DFT results

At the r²SCAN level, Zn4Te3S(100) [Pmn21, orthorhombic] shows an E_surf of 0.29 J m-2.